KAg3S2 (space group P-3m1) was studied in HSE06, where its computed smallest direct band-gap energy Eg,dir equals 2.99 eV.
Within HSE06, TaSn2InO8 (space group C2/c, no. 15) is found to have a computed smallest direct band-gap energy Eg,dir of 4.40 eV.